## TlAg2RuF8 [P2/m]
r²SCAN results
conventional cell volume (Z = 1): 185.0 Å³

## LiSrP [P6_3/mmc]
r²SCAN results
volume of the unit cell: 133.3 Å³
number of formula units Z: 2

## MgBe2F6 [C2]
HSE06 results
volume of the conventional unit cell: 312.3 Å³
number of atoms in the cell: 18
volume per atom: 17.35 Å³

## MgAg2Al [Fm-3m]
PET-OMAD-S (machine-learned potential) results
cell volume: 266.4 Å³
number of atoms in the cell: 16
volume per atom: 16.65 Å³

## NbRhNi4 [F-43m]
LDA results
conventional cell volume: 276.8 Å³
number of atoms in the cell: 24

## CaFeTeO6 [P312]
r²SCAN results
unit-cell volume: 110.6 Å³
number of atoms in the cell: 9

## AgCNS [R3m]
PET-MAD-S 1.6 (machine-learned potential) results
cell volume V (hexagonal axes, 12 atoms): 276.2 Å³
volume per atom: 23.02 Å³

## MoSi2-type Hf2Cu [I4/mmm]
rev-vdW-DF2 results
unit-cell volume (Z = 2): 110.3 Å³

## wurtzite zinc oxide [P6_3mc]
r²SCAN results
unit cell volume (4 atoms): 47.36 Å³

## YCu9Si2 [I41/amd]
r²SCAN results
cell volume V (48 atoms): 628.3 Å³

## TiPtCo2 [P21/m]
r²SCAN results
unit-cell volume (8 atoms): 104.9 Å³
volume per atom: 13.12 Å³

## MgAu2Ga [P63/mmc]
PBEsol results
conventional cell volume: 142.5 Å³
number of formula units Z: 2
volume per atom: 17.81 Å³

## Ba2TiSnO6 [P4mm]
rigid-ion Morse (force field) results
remark: doubtful
cell volume V: 134.1 Å³
number of formula units Z: 1

## MgTiVO4 [P4122]
r²SCAN results
volume of the conventional unit cell: 300.7 Å³
number of atoms in the cell: 28

## LiNaTa2Se6 [Amm2]
r²SCAN results
unit-cell volume: 691.0 Å³
number of atoms in the cell: 20

## ZrTe3Cl6 [P2]
HSE06+D3 results
conventional cell volume (10 atoms): 288.2 Å³